Simulation summary

crystal & space group & theory & remark & result \\
\hline
1T-Li$_2$NiO$_2$ & - & r2SCAN+U & - & unit cell volume 41.55 Å³; number of atoms in the cell 5; volume per atom 8.310 Å³ \\
SmPdP & P6$_3$/mmc, no. 194 & r²SCAN & - & unit cell volume 117.7 Å³; number of formula units Z 2; volume per atom 19.61 Å³ \\
B$_6$N$_5$Sb & Cm, no. 8 & GFN1-xTB (tight binding) & doubtful: it relaxed to a cell whose proportions differ from the given one's by over 8% & unit cell volume (Z = 2) 274.8 Å³ \\
Cu2Cr3NbS8 & R-3m & SevenNet-0 (machine-learned potential) & - & unit cell volume (hexagonal axes) 743.1 Å³; number of atoms in the cell 42 \\
CsAlC$_2$O$_6$ & P-1, no. 2 & r²SCAN & - & unit cell volume (10 atoms) 131.3 Å³; volume per atom 13.13 Å³ \\
NbIrSn & F-43m, no. 216 & optB88-vdW & - & unit cell volume (12 atoms) 243.5 Å³ \\
YCu$_{31}$O$_{48}$ & R3, no. 146 & r2SCAN+U & - & unit cell volume (hexagonal axes, 240 atoms) 2314 Å³ \\
MnNi$_5$ & Cmmm, no. 65 & GGA-PBEsol & - & unit cell volume 127.9 Å³; number of formula units Z 2 \\
In$_2$CO & P3m1, no. 156 & SevenNet-l3i5 (machine-learned potential) & - & unit cell volume (Z = 1) 67.28 Å³; volume per atom 16.82 Å³ \\
TlAgV2O6 & C2/c & GGA-PBE & - & unit cell volume 663.6 Å³; number of atoms in the cell 40 \\
Cd$_4$GeSiO$_8$ & P3m1, no. 156 & GGA-PBEsol & - & unit cell volume 189.6 Å³; number of formula units Z 1 \\
Sr$_2$Y$_3$As$_3$ & I4/mmm, no. 139 & r2SCAN+rVV10 & - & unit cell volume (Z = 2) 509.6 Å³; volume per atom 31.85 Å³ \\